Pd2Te in P63/mmc
functional: DFT (PBEsol)
volume of the unit cell: 113.5 Å³
number of atoms in the cell: 6

CaZn2PSb in Pmmm
functional: DFT (PBEsol)
unit cell volume: 110.8 Å³
number of formula units Z: 1

spinel ZnCo2O4
functional: PBE+D3
unit cell volume (56 atoms): 532.6 Å³
volume per atom: 9.510 Å³

Cu6SeS5 in P3m1
functional: PET-OMat-S (machine-learned potential)
conventional cell volume (12 atoms): 210.8 Å³

Sc3BiO4Se2 in Amm2
functional: SevenNet-0 (machine-learned potential)
unit-cell volume: 321.3 Å³
number of atoms in the cell: 20

Sr2Ga2O5 in Pbca
functional: r2SCANh
unit cell volume (Z = 8): 1025 Å³

Cs2Ga2As2O in C2/m
functional: DFT (r2SCAN)
unit cell volume: 375.4 Å³
number of atoms in the cell: 14

YRh2Zn4 in P42/mnm
functional: PET-OMat-S (machine-learned potential)
volume of the conventional unit cell (14 atoms): 235.2 Å³

BaSrSc4O8 in P-31m
functional: SevenNet-l3i5 (machine-learned potential)
unit cell volume: 240.0 Å³
number of atoms in the cell: 14

rhombohedral KIO3
functional: revPBE
remark: it relaxed far from the starting structure
volume of the unit cell (hexagonal axes, 15 atoms): 324.0 Å³

KRbNa2S2 in P4mm
functional: MS2
volume of the conventional unit cell: 159.9 Å³
number of formula units Z: 1

CuNb2Sb3 in P-4m2
functional: DFT (PBEsol)
cell volume V (Z = 1): 115.9 Å³
volume per atom: 19.31 Å³